Simulation summary

| crystal | space group | theory | dNN(Pt–Zn) [Å] | dNN(Mo–Pt) [Å] | Pt–Pt nearest-neighbor distance [Å] |
|---|---|---|---|---|---|
| MoPt12Zn3 | P4/mmm | r²SCAN | 2.71 | 2.75 | 2.75 |